{"compound": "monoclinic Na₄MgSi₂Se₆", "space_group": "#5", "method": "DFT (r2SCAN)", "band gap temperature coefficient near 300 K at fixed lattice (r2SCAN phonons) [meV/K]": -1.080}